Calculated properties

* CdPb2SeTe2 (No. 12): DFT (r2SCAN) volume of the conventional unit cell (Z = 4) 747.7 Å³, volume per atom 31.16 Å³
* Pb3Y (No. 221): DFT (PBEsol) volume of the conventional unit cell (4 atoms) 110.2 Å³
* zinc-blende LiF (F-43m): MACE-MPA-0 (machine-learned potential) volume of the conventional unit cell 87.01 Å³, number of atoms in the cell 8
* MgO4Sn3 (No. 107): rev-vdW-DF2 volume of the conventional unit cell 282.2 Å³, number of atoms in the cell 16
* Ag3Cu2La6Zn (No. 107): DFT (PBEsol) volume of the conventional unit cell (24 atoms) 601.8 Å³
* GaScZn (No. 187): DFT (r2SCAN) volume of the conventional unit cell (Z = 4) 208.4 Å³
* AlAsGa2Te3 (No. 1): DFT (r2SCAN) volume of the conventional unit cell 203.8 Å³, number of atoms in the cell 7
* La10Sn3As3 (P-62m): DFT (r2SCAN) volume of the conventional unit cell (Z = 1) 507.0 Å³
* ZnZr3 (No. 187): DFT (LDA) volume of the conventional unit cell 79.78 Å³, number of atoms in the cell 4
* Ca5O24Tc6 (No. 5): DFT (r2SCAN) volume of the conventional unit cell 942.2 Å³, number of formula units Z 2
* InNV3 (No. 221): PET-OMAD-S (machine-learned potential) volume of the conventional unit cell (5 atoms) 62.66 Å³, volume per atom 12.53 Å³
* Ge2NiTi (No. 31): DFT (PBE) volume of the conventional unit cell 120.2 Å³, number of atoms in the cell 8